Computed values

## Ti₂MoAl (P4/mmm)
r²SCAN results
spectral reflectance R(λ) at 450 nm: 54 %
spectral reflectance R(λ) at 550 nm: 55 %
spectral reflectance R(λ) at 633 nm: 55 %
spectral reflectance R(λ) at 650 nm: 54 %